Zr2F [P-3m1] was studied in DFT-r2SCAN, where its magnetic moment equals 0.00 μB/formula unit.
MoVS2Se2 [P-6m2] was studied in r²SCAN+rVV10, where its magnetic moment per formula unit equals 0.99 μB.